DFT results

At the r²SCAN+rVV10 level, Sb3AsS6 (space group Pmc21) shows a dω_max/dP of 0.0 cm-1/GPa, a γ_i of the highest-frequency mode of 0.00, a smallest Gruneisen parameter of phonon modes at 50 cm-1 and above of -0.4 and an elastic bulk modulus of 24 GPa.
At the r²SCAN level, HoCuIn (space group P-62m) shows a dω_max/dP of 4.5 cm-1/GPa, a γ_i of the highest-frequency mode of 2.19, a smallest Gruneisen parameter of phonon modes at 50 cm-1 and above of 1.3 and an elastic bulk modulus of 86 GPa.
At the r²SCAN level, τ-MnAl (space group P4/mmm) shows a dω_max/dP of 7.1 cm-1/GPa, a γ_i of the highest-frequency mode of 2.09, a smallest Gruneisen parameter of phonon modes at 50 cm-1 and above of 1.6 and an elastic bulk modulus of 95 GPa.
According to r²SCAN+U, CuCo(PO4)2 (space group P21/m) has a dω_max/dP of 2.4 cm-1/GPa, a γ_i of the highest-frequency mode of 0.09, a smallest Gruneisen parameter of phonon modes at 50 cm-1 and above of -1.9 and an elastic bulk modulus of 44 GPa.
At the r²SCAN level, TiSn2O4 (space group P42/mbc) shows a dω_max/dP of 5.1 cm-1/GPa, a γ_i of the highest-frequency mode of 0.58, a smallest Gruneisen parameter of phonon modes at 50 cm-1 and above of -0.7 and an elastic bulk modulus of 73 GPa.
According to r²SCAN, BaAgSF (space group P4/nmm) has a dω_max/dP of 5.6 cm-1/GPa, a γ_i of the highest-frequency mode of 1.10, a smallest Gruneisen parameter of phonon modes at 50 cm-1 and above of 1.1 and an elastic bulk modulus of 58 GPa.
At the r²SCAN level, Sr3HoRhO6 (space group R-3c) shows a dω_max/dP of 4.7 cm-1/GPa, a γ_i of the highest-frequency mode of 0.94, a smallest Gruneisen parameter of phonon modes at 50 cm-1 and above of 0.92 and an elastic bulk modulus of 118 GPa.
At the r²SCAN level, CoGa2Se4 (space group I-4) shows a dω_max/dP of 5.4 cm-1/GPa, a γ_i of the highest-frequency mode of 0.94, a smallest Gruneisen parameter of phonon modes at 50 cm-1 and above of 0.0 and an elastic bulk modulus of 44 GPa.
According to r²SCAN+rVV10, ordered MoSe0.5S1.5 (space group P-6m2) has a dω_max/dP of 3.1 cm-1/GPa, a γ_i of the highest-frequency mode of 0.27, a smallest Gruneisen parameter of phonon modes at 50 cm-1 and above of 0.17 and an elastic bulk modulus of 40 GPa.
At the r²SCAN level, AlTi3N4 (space group Pm-3m) shows a dω_max/dP of 3.4 cm-1/GPa, a γ_i of the highest-frequency mode of 1.65, a smallest Gruneisen parameter of phonon modes at 50 cm-1 and above of 1.08 and an elastic bulk modulus of 286 GPa.
At the r²SCAN level, Mo2CoB2 (space group Immm) shows a dω_max/dP of 3.0 cm-1/GPa, a γ_i of the highest-frequency mode of 1.54, a smallest Gruneisen parameter of phonon modes at 50 cm-1 and above of 1.5 and an elastic bulk modulus of 326 GPa.